Calculated properties

* intermetallic Ru₂Pt (P3̄m1, #164): PET-OMat-S (machine-learned potential) conventional cell volume 43.27 Å³, number of atoms in the cell 3
* silver tantalate (R3̄c, #167): r²SCAN unit cell volume (hexagonal axes, Z = 6) 364.2 Å³
* SnSiGe₂ (P4̄m2, #115): GGA-PBEsol unit-cell volume 98.50 Å³, number of formula units Z 1, volume per atom 24.62 Å³
* strontium aluminum telluride SrAl₂Te₄ (I422, #97): r²SCAN cell volume (Z = 2) 474.5 Å³
* PbB₂ZrS₅O (P1, #1): GGA-PBEsol volume of the conventional unit cell 197.9 Å³, number of formula units Z 1
* hafnium titanium nitride Hf₂Ti₂N₃ (R3m, #160): MACE-MPA-0 (machine-learned potential) cell volume V (hexagonal axes) 253.0 Å³, number of atoms in the cell 21, volume per atom 12.05 Å³
* GeSiO4 (Cmmm): WC unit cell volume 104.4 Å³, number of atoms in the cell 12
* TlAgMg23Cd7O32 (Cm): r2SCANh cell volume 1650 Å³, number of formula units Z 2
* K₂Co(SeO₃)₂ (C2/m, #12): r2SCAN+U cell volume V (22 atoms) 373.8 Å³, volume per atom 16.99 Å³
* Cu4SiS4 (I-42m): HSE unit cell volume (18 atoms) 315.2 Å³, volume per atom 17.51 Å³
* cesium magnesium phosphate (Pnma, #62): HSE volume of the unit cell (Z = 4) 489.2 Å³
* InAl₃PSb₃ (R3m, #160): PBEsol+D3(BJ) unit cell volume (hexagonal axes) 658.4 Å³, number of atoms in the cell 24
* BaSrCuAsO (Pm, #6): MACE-MPA-0 (machine-learned potential) cell volume V 231.3 Å³, number of formula units Z 2
* CsBH4S4 (Cc): r²SCAN unit cell volume (Z = 4) 924.4 Å³
* tin carbide Sn₂C (I4̄m2, #119): HSE conventional cell volume 260.6 Å³, number of formula units Z 4
* platinum digermanide (Pnnm, #58): r²SCAN volume of the unit cell 106.9 Å³, number of atoms in the cell 6